Computed values

We ran r2SCAN on Ca₄HgCdPb₂ (space group R3̄m) and found that its colour CIELAB (L*) is 83, its colour CIELAB (a*) is 3, its colour CIELAB (b*) is 12 and its colour CIELAB (C*) is 12.
We ran r2SCAN on PrRe₂ (space group P6₃/mmc) and found that its colour CIELAB (L*) is 83, its colour CIELAB (a*) is -1, its colour CIELAB (b*) is 3 and its colour CIELAB (C*) is 4.
When GaGeTe₃ (space group Cmc2₁) is calculated with r2SCAN+rVV10, the colour CIELAB (L*) is 68, the colour CIELAB (a*) is 1, the colour CIELAB (b*) is -10 and the colour CIELAB (C*) is 10.
We ran r2SCAN on YbTl3 (space group Pm-3m) and found that its colour CIELAB (L*) is 93, its colour CIELAB (a*) is 0.00, its colour CIELAB (b*) is 5 and its colour CIELAB (C*) is 5.
We ran r2SCAN on Mg₅TiZn₆ (space group Cmmm) and found that its colour CIELAB (L*) is 85, its colour CIELAB (a*) is 1, its colour CIELAB (b*) is -1 and its colour CIELAB (C*) is 1.
When Hf₄AgZn (space group P4/mmm) is calculated with r2SCAN, the colour CIELAB (L*) is 77, the colour CIELAB (a*) is 4, the colour CIELAB (b*) is -3 and the colour CIELAB (C*) is 5.
When Zr4Ru3Pd (space group Pmmm) is calculated with r2SCAN, the colour CIELAB (L*) is 75, the colour CIELAB (a*) is 3, the colour CIELAB (b*) is 3 and the colour CIELAB (C*) is 4.
We ran r2SCAN on HfZrNiAs (space group P2₁/m) and found that its colour CIELAB (L*) is 71, its colour CIELAB (a*) is 4, its colour CIELAB (b*) is 1 and its colour CIELAB (C*) is 4.
When Sc₄Ni₂RhAu (space group R3̄m) is calculated with r2SCAN, the colour CIELAB (L*) is 68, the colour CIELAB (a*) is 7, the colour CIELAB (b*) is 8 and the colour CIELAB (C*) is 11.
We ran r2SCAN on Y₃Mg₄Rh₄ (space group Immm) and found that its colour CIELAB (L*) is 83, its colour CIELAB (a*) is 1, its colour CIELAB (b*) is 5 and its colour CIELAB (C*) is 6.
We ran r2SCAN on Sr₂MgAu₃In₄ (space group P4̄m2) and found that its colour CIELAB (L*) is 81, its colour CIELAB (a*) is 5, its colour CIELAB (b*) is 10 and its colour CIELAB (C*) is 11.
We ran r2SCAN+rVV10 on Nb2NiTe6 (space group C2/m) and found that its colour CIELAB (L*) is 69, its colour CIELAB (a*) is 3, its colour CIELAB (b*) is 1 and its colour CIELAB (C*) is 3.
We ran r2SCAN on ScPt₇Ge₂ (space group I4/mmm) and found that its colour CIELAB (L*) is 81, its colour CIELAB (a*) is 0.00, its colour CIELAB (b*) is -2 and its colour CIELAB (C*) is 2.
When Ti₈FeZn₃ (space group P4/mmm) is calculated with r2SCAN, the colour CIELAB (L*) is 80, the colour CIELAB (a*) is 1, the colour CIELAB (b*) is 3 and the colour CIELAB (C*) is 3.
We ran r2SCAN on MgPt5Zn4 (space group P4/mmm) and found that its colour CIELAB (L*) is 81, its colour CIELAB (a*) is 0.00, its colour CIELAB (b*) is 5 and its colour CIELAB (C*) is 5.
We ran r2SCAN on LaMg6In6 (space group Immm) and found that its colour CIELAB (L*) is 88, its colour CIELAB (a*) is 0.00, its colour CIELAB (b*) is -1 and its colour CIELAB (C*) is 2.